Calculated properties

Formula & Space group & Theory & Result \\
\hline
WTiO4 & Cmmm & r2SCAN+U & maximum integrated spin magnetization within an atomic sphere 0.87 μB \\
Zn3CuPt4La2 & P-4m2 & r2SCAN & n(Cu 3d) per atom summed over filled states 9.8; mean energy of the filled copper 3d states measured from the Fermi level -2.69 eV; n(Zn 3d) per atom summed over filled states 9.9; mean energy of the filled zinc 3d states measured from the Fermi level -7.38 eV \\